## Ca4SbPO in I4mm
r2SCAN results
distance between the nearest calcium and oxygen atoms: 2.29 Å
distance between the nearest calcium and phosphorus atoms: 2.89 Å
distance between the nearest calcium and antimony atoms: 3.15 Å

## Fr2Zn3F8 in C2/m
r2SCAN results
distance between the nearest zinc and fluorine atoms: 1.99 Å
distance between the nearest francium and fluorine atoms: 2.88 Å

## C16H16O5 in C2
r2SCAN+rVV10 results
distance between the nearest hydrogen and oxygen atoms: 0.98 Å
distance between the nearest carbon and hydrogen atoms: 1.08 Å
distance between the nearest carbon and oxygen atoms: 1.21 Å
distance between nearest carbon atoms: 1.33 Å

## CaAg2Bi2 in P21/m
r2SCAN+rVV10 results
distance between the nearest silver and bismuth atoms: 2.74 Å
distance between nearest silver atoms: 2.89 Å
distance between the nearest calcium and silver atoms: 3.23 Å

## V12MoRu3 in P4/mmm
r2SCAN results
distance between nearest vanadium atoms: 2.57 Å
distance between the nearest vanadium and ruthenium atoms: 2.58 Å
distance between the nearest vanadium and molybdenum atoms: 2.60 Å

## ZrCo3Ge2 in C2/m
r2SCAN results
distance between the nearest cobalt and germanium atoms: 2.26 Å
distance between the nearest zirconium and cobalt atoms: 2.80 Å
distance between the nearest zirconium and germanium atoms: 2.82 Å

## CrMn3N in Pmn21
r2SCAN results
distance between the nearest manganese and nitrogen atoms: 1.94 Å
distance between the nearest chromium and nitrogen atoms: 1.95 Å

## Ba2ScNpSe6 in P21/c
r2SCAN+rVV10 results
distance between the nearest scandium and selenium atoms: 2.66 Å
distance between the nearest neptunium and selenium atoms: 2.72 Å
distance between the nearest barium and selenium atoms: 3.27 Å

## Sr3Sc2Si3O12 in Ia-3d
r2SCAN results
distance between the nearest silicon and oxygen atoms: 1.65 Å
distance between the nearest scandium and oxygen atoms: 2.12 Å
distance between the nearest strontium and oxygen atoms: 2.48 Å

## Cr6CN3 in R3
r2SCAN results
distance between the nearest chromium and nitrogen atoms: 1.95 Å
distance between the nearest chromium and carbon atoms: 1.97 Å

## RaAg2SiS4 in I222
r2SCAN results
distance between the nearest silicon and sulfur atoms: 2.14 Å
distance between the nearest silver and sulfur atoms: 2.48 Å
distance between the nearest radium and sulfur atoms: 3.34 Å

## BaPdIn in P213
r2SCAN results
distance between the nearest palladium and indium atoms: 2.64 Å
distance between the nearest barium and palladium atoms: 3.24 Å

## Ti2Ni2Ga in Immm
r2SCAN results
distance between nearest nickel atoms: 2.28 Å
distance between the nearest nickel and gallium atoms: 2.38 Å
distance between the nearest titanium and nickel atoms: 2.48 Å

## MnAu4Ga in P-1
r2SCAN results
distance between the nearest gold and gallium atoms: 2.64 Å
distance between the nearest manganese and gold atoms: 2.73 Å

## ordered PtIn0.5Al0.5 in Pmmm
r2SCAN results
distance between the nearest platinum and aluminum atoms: 2.62 Å
distance between nearest indium atoms: 2.87 Å

## Mn3O4(OH)2 in C2/m
r2SCAN+U results
distance between the nearest oxygen and hydrogen atoms: 0.99 Å
distance between the nearest manganese and oxygen atoms: 1.89 Å